Computed values

1. Y2Ir4CuGa3 (P-4m2): DFT (r2SCAN) bulk modulus 158 GPa
2. Li2SrOsCl8 (P-1): r²SCAN+rVV10 shifted to the HSE06 gap theoretical onset above band gap 0.10 eV, onset of direct absorption at 10 per μm 2.55 eV, direct absorption at 589 nm 1.6 per μm, efficiency of an ideal solar cell 0.5 μm thick by direct absorption 11.7 %
3. NbNiGe (I4/mmm), (001) slab, 19.3 Å thick: optB86b-vdW density of states within about 0.2 eV of the Fermi level 0.707 states/eV per atom
4. YFeF6 (Fm-3m): r²SCAN+U Neel temperature 6.1 K, mean field temperature 8.3 K, Curie Weiss temperature -10 K, magnon bandwidth 0.95 meV
5. Sr3Bi2O (Cmcm): DFT (r2SCAN) formation energy -1.64 eV per atom
6. Rb5KCl6 (C2/m): r²SCAN+rVV10 formation energy -2.28 eV per atom
7. Ti6SnBi (Amm2): DFT (r2SCAN) nearest neighbours (Ti–Ti) 2.69 Å, nearest neighbours (Ti–Bi) 2.87 Å, nearest neighbours (Ti–Sn) 2.87 Å
8. Hf3Ag4 (I4/mmm): DFT (r2SCAN) resistivity times mean free path along worst axis 54.3 ×10⁻¹⁶ Ω m²
9. α-gallium(III) nitride, Ca-for-Ga substitution adjacent to a Si-for-Ga substitution (Ca_{Ga}–Si_{Ga}): hybrid DFT (HSE06) (remark: shallow levels aren't counted) highest stable charge 1 e, lowest stable charge 0 e
10. BaPdGaAl (R3m): DFT (r2SCAN) mean Bader basin volume (Ba) 31.0 Å³, mean Bader basin volume (Pd) 30.4 Å³, mean Bader basin volume (Ga) 23.0 Å³, mean Bader basin volume (Al) 15.4 Å³
11. Rb3Ca2Cl2F5 (I4/mmm): DFT (r2SCAN) electron density of states mass 0.48 m_e, effective density of conduction states at 300 K 8.4e+18 per cm³, distance to the next conduction band 0.94 eV, hole mass 3.2 m_e, hole density of states mass 8.0 m_e, effective density of valence states at 300 K 5.7e+20 per cm³
12. Mg3Zr13 (Amm2): DFT (r2SCAN) resistivity times mean free path along worst axis 56.0 ×10⁻¹⁶ Ω m²
13. MgAl5 (Amm2): DFT (r2SCAN) permittivity at 633 nm (ε1) -55, permittivity at 633 nm (ε2) 19
14. Sm3AgSiS7 (P63): DFT (r2SCAN) (remark: signs depend on the cell's orientation) electrons' part of the Pockels coefficient (r33) 0.51 pm/V, electrons' part of the Pockels coefficient (r13) 0.13 pm/V, electrons' part of the Pockels coefficient (r41) 0.00 pm/V, electrons' part of the Pockels coefficient (r51) 0.13 pm/V
15. YInSe2 (R-3m): r²SCAN + SOC (remark: The undoped crystal's own electrons and holes change the coefficient by 10 μV/K or more up to 10¹⁸ per cm³ at 900 K, and the second set's often at heavier doping and lower temperature too. Those values hang on the gap, and on giving electrons and holes the same relaxation time. r2SCAN usually makes a gap too narrow. HSE06 gives these bands a gap of 1.15 eV) undoped Seebeck coefficient with scattering by density of states (600 K) 716 μV/K, undoped Seebeck coefficient with scattering by density of states (900 K) 472 μV/K
16. La3Ni7Ga4 (C2/m): DFT (r2SCAN) reflectance (450 nm) 53 %, reflectance (550 nm) 56 %, reflectance (633 nm) 57 %, reflectance (650 nm) 58 %
17. Sm4Si2O7S3 (I41/amd): DFT (r2SCAN) distance to the next valence band 0.00 eV
18. C10H6F4O4 (P21/c): r²SCAN+rVV10 energy above hull 318 meV/atom, cohesive energy 5.07 eV/atom, density 1.87 g/cm³
19. Ba2Au2In3 (C2/m): DFT (r2SCAN) bulk modulus 45 GPa
20. Mg2Hg4Se3S3 (P1): hybrid DFT (HSE06) mean distance from Se to its 4 nearest neighbours 2.645 Å
21. barium nickelate (R-3m): r²SCAN+U (remark: the magnetic order is undecided) largest atomic moment 1.42 μB, magnetisation 0.00 T, size of the spin polarisation at Fermi level 100 %, lead of parallel spins over the best other order 0.0 meV per magnetic atom
22. garnet-type Ca3In2Si3O12, F-for-O substitution (F_{O}), defect formation energy minimized over growth conditions: r²SCAN with HSE06 band edges formation energy with Fermi level in mid gap 0.52 eV
23. amorphous Ge–Se–S (10 at.% Ge, 76 at.% Se and 14 at.% S): r²SCAN+rVV10 (remark: a learned potential made the glass; this method failed its lab check; its conductivities tend to be low) Allen-Feldman thermal conductivity at 300 K 0.127 W/(m K), thermal diffusivity at 300 K 0.0989 mm²/s
24. Sr2TeS (P4/mmm): hybrid DFT (HSE06) theoretical least direct gap 2.72 eV, theoretical band gap with spin-orbit coupling 2.48 eV, theoretical least direct gap with spin-orbit coupling 2.48 eV
25. Na2CoMn2S6 (C2/m): DFT (r2SCAN) formation energy -0.92 eV per atom
26. monolayer PtTe2 supported on Cd(0001): r²SCAN+rVV10 unrelaxed work of separation 0.562 J/m², spacing 3.12 Å, work function of the contact 3.99 eV, change of vacuum level on adding the sheet 0.442 eV
27. Ag2Te3S (Cc), (001) slab, terminated by half a layer of Te over Te and S: r²SCAN+rVV10 work function 5.48 eV
28. Fe(BF4)F (C2/c): r²SCAN+U mean spins with what they induce (Fe) 4 μB
29. Ti4MoIr3 (I4/mmm): DFT (r2SCAN) volume 14.9 Å³ per atom
30. Rb2Pt3S4 (Fmmm), Cr-for-Pt substitution (Cr_{Pt}), 8e site (0.25, 0.25, 0): hybrid DFT (HSE06) (remark: further charges may be stable) transition level above valence band (+1/0) 0.11 eV, transition level below conduction band (+1/0) 2.26 eV
31. β-Ti3Au: DFT (r2SCAN) mean linear thermal expansion at 300 K 10.2 ppm/K, mean linear thermal expansion from 300 to 1000 K 10.8 ppm/K, fully quasi harmonic thermal expansion at 300 K 10.7 ppm/K, electrons part of thermal expansion 0.1 ppm/K, mean Gruneisen parameter at 300 K 1.80, thermal pressure at 300 K 4.3 MPa/K
32. C17H17NO4Zn (C2): r²SCAN+rVV10 electron mass within layers 2.1 m_e, electron density of states mass 3.0 m_e, effective density of conduction states at 300 K 1.3e+20 per cm³, distance to the next conduction band 0.12 eV, hole mass 4.2 m_e, hole mass within layers 2.8 m_e